Computed values

MgGa5O8 (F-43m)
functional: GGA-PBEsol
volume of the conventional unit cell: 601.2 Å³
number of formula units Z: 4
volume per atom: 10.73 Å³

cubic Laves phase Al2Sc
functional: r²SCAN
conventional cell volume (24 atoms): 431.5 Å³

SrCa2O3 (P-3m1)
functional: rigid-ion Morse (force field)
cell volume: 87.86 Å³
number of formula units Z: 1
volume per atom: 14.64 Å³

vacancy-ordered double perovskite PbCs2Cl6
functional: GGA-PBEsol
cell volume V: 1125 Å³
number of formula units Z: 4